ZnGaON (Pca2_1) (for T = 600 K) was studied in DFT (r2SCAN), where its lattice thermal conductivity κL in the a direction equals 18 W/mK, its LTC along the b-axis equals 15 W/mK and its lattice thermal conductivity κl in the c direction equals 20 W/mK.

Within r²SCAN+U, cobalt(II) metaphosphate (C2/c) (for T = 600 K) is found to have a lattice thermal conductivity κL in the a direction of 1.9 W/mK, a LTC along the b-axis of 1.8 W/mK and a lattice thermal conductivity κl in the c direction of 4.8 W/mK.

Within DFT (r2SCAN), Sr2GdRuO6 (P2_1/c) (for T = 600 K) is found to have a lattice thermal conductivity κL in the a direction of 1.6 W/mK, a LTC along the b-axis of 1.7 W/mK and a lattice thermal conductivity κl in the c direction of 1.7 W/mK.

Within DFT (r2SCAN), AuAsO4 (C2/c) (for T = 600 K) is found to have a lattice thermal conductivity κL in the a direction of 5.0 W/mK, a LTC along the b-axis of 1.8 W/mK and a lattice thermal conductivity κl in the c direction of 4.7 W/mK.

monoclinic praseodymium scandium borate (for T = 600 K) was studied in DFT (r2SCAN), where its lattice thermal conductivity κL in the a direction equals 2.0 W/mK, its LTC along the b-axis equals 2.4 W/mK and its lattice thermal conductivity κl in the c direction equals 1.6 W/mK.

Within DFT (r2SCAN), Sr2Ag(BO3)2 (C2/m) (for T = 300 K) is found to have a lattice thermal conductivity κL in the a direction of 1.3 W/mK, a LTC along the b-axis of 3.1 W/mK and a lattice thermal conductivity κl in the c direction of 3.0 W/mK.

Within DFT (r2SCAN), Cu2HgSiSe4 (I-42m) (for T = 300 K) is found to have a lattice thermal conductivity κL of 1.4 W/mK, a monoisotopic lattice thermal conductivity of 1.4 W/mK, a κph with boundary scattering for 100 nm grains of 0.87 W/mK, a thermal diffusivity α (lattice only) of 0.79 mm²/s, a volumetric specific heat at constant volume of 1.73 MJ/(m³ K) and a heat-capacity-weighted anharmonic linewidth (% of frequency) of 4.1.

Within DFT (r2SCAN), Ag2GaS3 (Cc) (for T = 300 K) (remark: metallic, and in good metals electrons carry most of the heat; the lattice part leaves out scattering by electrons, so may be too high) is found to have a lattice thermal conductivity κL in the a direction of 1.2 W/mK, a LTC along the b-axis of 1.1 W/mK and a lattice thermal conductivity κl in the c direction of 1.4 W/mK.

Within DFT (r2SCAN), CdAl4P4Se (R3m) (at 600 K) is found to have a lattice thermal conductivity κL in the a direction of 9.9 W/mK, a LTC along the b-axis of 9.9 W/mK and a lattice thermal conductivity κl in the c direction of 2.4 W/mK.

SrCr4Se8 (R-3m) (for T = 300 K) was studied in r²SCAN+rVV10 (remark: metallic, and in good metals electrons carry most of the heat; the lattice part leaves out scattering by electrons, so may be too high), where its lattice thermal conductivity κL in the a direction equals 3.4 W/mK, its LTC along the b-axis equals 3.4 W/mK and its lattice thermal conductivity κl in the c direction equals 1.0 W/mK.

digallium pentatelluride (Cmc2_1) (for T = 300 K) was studied in r²SCAN+rVV10, where its lattice thermal conductivity κL in the a direction equals 5.7 W/mK, its LTC along the b-axis equals 1.4 W/mK and its lattice thermal conductivity κl in the c direction equals 0.71 W/mK.

Within DFT (r2SCAN), Cs2Ti(IO3)6 (R-3) (for T = 300 K) is found to have a lattice thermal conductivity κL in the a direction of 0.96 W/mK, a LTC along the b-axis of 0.96 W/mK and a lattice thermal conductivity κl in the c direction of 1.1 W/mK.